Simulation summary

crystal  symmetry  case  method  remark  result
yttrium copper oxide YCu6O8  No. 225  single rhodium impurity atom  r²SCAN  it replaces Y  heat of solution at saturation 0.46 eV; change of volume -10.5 Å³ per solute atom; solute moment -0.3 μB
MgPd5P  P4/mmm  dilute Mn solute  r²SCAN  it replaces Mg  heat of solution at saturation 0.02 eV; change of volume -1.0 Å³ per solute atom; solute moment 4.2 μB
Ti-Bi compound TiBi2  No. 70  single gallium impurity atom  r²SCAN  it replaces Bi  heat of solution at saturation 0.67 eV; change of volume -9.5 Å³ per solute atom
nickel platinum silicide NiPtSi2  No. 11  single chromium impurity atom  r²SCAN  it replaces Ni  heat of solution at saturation 0.29 eV; change of volume 2.4 Å³ per solute atom; solute moment 1.6 μB
L12 TiAl3  Pm-3m  dilute Au solute  r²SCAN  it replaces Al  heat of solution at saturation -0.19 eV; change of volume 0.6 Å³ per solute atom
B2 ruthenium monosilicide  -  single arsenic impurity atom  r²SCAN  it replaces Si  heat of solution at saturation 1.19 eV; change of volume 4.2 Å³ per solute atom
zirconium platinum germanide ZrPtGe  No. 62  single gallium impurity atom  r²SCAN  it replaces Ge  heat of solution at saturation 0.19 eV; change of volume 0.3 Å³ per solute atom
Y-Ru compound Y5Ru2  No. 15  single selenium impurity atom  r²SCAN  it replaces Ru  heat of solution at saturation 0.50 eV; change of volume 7.9 Å³ per solute atom
Ti2AlN MAX phase  -  dilute C-on-N substitution  r²SCAN  -  heat of solution at saturation -0.14 eV; change of volume 2.4 Å³ per solute atom
titanium tantalum carbide Ti7TaC8  No. 225  dilute O-on-C substitution  r²SCAN  -  heat of solution at saturation -0.07 eV; change of volume -0.4 Å³ per solute atom
orthorhombic cobalt diselenide  No. 58  single manganese impurity atom  r²SCAN  it replaces Co  heat of solution at saturation 0.93 eV; change of volume 1.4 Å³ per solute atom; solute moment -1.6 μB
In3Te4  R-3m  dilute Ba solute  r²SCAN+rVV10  it replaces In  heat of solution at saturation 1.68 eV; change of volume 20.4 Å³ per solute atom
BaNi2Ge2  Pnma  dilute Co solute  r²SCAN  it replaces Ni  heat of solution at saturation 0.23 eV; change of volume 1.2 Å³ per solute atom
ZrMn6Ge6  P6/mmm  dilute Pd solute  r²SCAN  it replaces Mn  heat of solution at saturation 1.10 eV; change of volume 6.1 Å³ per solute atom
beta1-Cu3Al  No. 225  single silicon impurity atom  r²SCAN  it replaces Al  heat of solution at saturation 0.13 eV; change of volume -1.5 Å³ per solute atom
Ca5Ir3O12  P-62m  dilute Nb solute  r²SCAN  it replaces Ir  heat of solution at saturation 0.64 eV; change of volume 1.3 Å³ per solute atom